Within r2SCAN meta-GGA, CoAg2Cu2 [I4/mmm] is found to have a volume of the unit cell (10 atoms) of 138.2 Å³ and a volume per atom of 13.82 Å³.
Within r2SCAN+D4, L12 Pd3Sn [Pm-3m] is found to have a cell volume V of 63.48 Å³ and a number of atoms in the cell of 4.
CuO$_{4}$I [No. 121] was studied in PBE+D3(BJ), where its unit-cell volume equals 169.8 Å³ and its number of formula units Z equals 2.
rocksalt SnTe was studied in DFT-LDA, where its unit cell volume equals 240.8 Å³ and its number of atoms in the cell equals 8.
FeVSiO$_{5}$ [No. 15] was studied in r2SCAN meta-GGA, where its conventional cell volume (32 atoms) equals 356.2 Å³ and its volume per atom equals 11.13 Å³.
demicheleite-(Cl) (BiSCl) was studied in PBE+D3, where its volume of the conventional unit cell equals 303.7 Å³, its number of formula units Z equals 4 and its volume per atom equals 25.31 Å³.
Within DFT (PBEsol), GeTaCSn [No. 156] is found to have a cell volume V (Z = 1) of 72.04 Å³.
YScSe [No. 129] was studied in DFT (PBEsol), where its cell volume V (Z = 2) equals 126.4 Å³ and its volume per atom equals 21.06 Å³.
Within N12, LaPd$_{2}$Al [No. 59] is found to have a volume of the conventional unit cell of 164.0 Å³ and a number of atoms in the cell of 8.
Within r2SCAN meta-GGA, ScNi5Sb [P4/mmm] is found to have a unit cell volume of 96.53 Å³ and a number of formula units Z of 1.
Within r2SCAN meta-GGA, SnZrCl$_{6}$ [No. 148] is found to have a volume of the conventional unit cell (hexagonal axes) of 673.1 Å³ and a number of atoms in the cell of 24.
Cs$_{2}$HgMnCl$_{6}$ [No. 225] was studied in r2SCAN meta-GGA, where its unit cell volume equals 1130 Å³ and its number of atoms in the cell equals 40.
Within r2SCAN+U+rVV10, Co$_{2}$Sb$_{2}$O$_{5}$ [No. 14] is found to have a unit-cell volume of 525.6 Å³ and a number of atoms in the cell of 36.
Within HSE06 hybrid DFT, Ag$_{6}$Au$_{2}$TeSe$_{3}$ [No. 146] is found to have a volume of the conventional unit cell (hexagonal axes) of 842.9 Å³, a number of formula units Z of 3 and a volume per atom of 23.41 Å³.
Sc$_{5}$RuPd$_{4}$ [No. 123] was studied in MS0, where its unit cell volume (Z = 1) equals 175.7 Å³.
Within HSE06 hybrid DFT, Ca$_{2}$SeS [No. 166] is found to have a unit-cell volume (hexagonal axes) of 295.6 Å³ and a number of atoms in the cell of 12.